Simulation summary

When orthorhombic La2WO6 in Pbca is calculated with DFT (r2SCAN), the formation energy from the elements is -3.26 eV atom⁻¹. As measured, La2WO6 (phase not stated) has a formation enthalpy of -2807 kJ/mol. When hexagonal ordered Sc1.5In0.5N in P63/mmc is calculated with DFT (r2SCAN), the formation energy from the elements is -1.64 eV atom⁻¹.